Calculated properties

According to PBEsol+DMFT, intermetallic Mn₇Ru in I4/mmm has a Sommerfeld coefficient γ of 61.632 mJ/(mol K²).

According to PBEsol+DMFT, La3FeBi in R3m has a Sommerfeld coefficient γ of 12.020 mJ/(mol K²).

At the PBEsol+DMFT level, lanthanum rhodium germanide (LaRh₂Ge₂) in I4/mmm shows a Sommerfeld coefficient γ of 7.745 mJ/(mol K²).

According to PBEsol+DMFT, cesium copper tribromide (CsCuBr3) in P6₃/mmc has a Sommerfeld coefficient γ of 11.690 mJ/(mol K²).

According to PBEsol+DMFT, C₂MoSiW₂ in Cm has a Sommerfeld coefficient γ of 3.174 mJ/(mol K²).

According to PBEsol+DMFT, PtS₃Se₅Ti₃ in P3m1 has a Sommerfeld coefficient γ of 3.46 mJ/(mol K²).

According to PBEsol+DMFT, a (0001) surface slab of cobalt (Co) (roughly 10 angstroms thick) has a Sommerfeld coefficient γ of 11.92 mJ/(mol K²).

According to PBEsol+DMFT, D0a Ni₃Ta (+1% strain applied along the [100] axis) has a Sommerfeld coefficient γ of 6.668 mJ/(mol K²).

Experiment gives NbCo2 (MgCu2 type, Fd-3m) a Sommerfeld coefficient of 18.9 mJ/(mol K²). According to PBEsol+DMFT, NbCo2 in P63/mmc has a Sommerfeld coefficient γ of 17.427 mJ/(mol K²).

At the PBEsol+DMFT level, intermetallic Nb₅Ni in Cmmm (-2% strain applied along the [001] axis) shows a Sommerfeld coefficient γ of 17.406 mJ/(mol K²).

At the PBEsol+DMFT level, ordered Nb₀.₅Ta₀.₅WSi in Fmm2 (at the lattice parameters of HfTaW₂Si₂) shows a Sommerfeld coefficient γ of 6.360 mJ/(mol K²).

At the PBEsol+DMFT level, vanadium boride (VB₄) in Immm shows a Sommerfeld coefficient γ of 4.560 mJ/(mol K²).

At the PBEsol+DMFT level, the (100) surface of BaPdSi3 in I4mm (6.6 Å film) shows a Sommerfeld coefficient γ of 5.455 mJ/(mol K²).

According to PBEsol+DMFT, Sc2CoCGe in C2/m has a Sommerfeld coefficient γ of 8.750 mJ/(mol K²).

At the PBEsol+DMFT level, L21 Fe₂GaTi shows a Sommerfeld coefficient γ of 23.052 mJ/(mol K²).

According to PBEsol+DMFT, the (100) facet of samarium titanium germanide (SmTiGe) in I4/mmm (6.0 Å thick film) has a Sommerfeld coefficient γ of 17.202 mJ/(mol K²).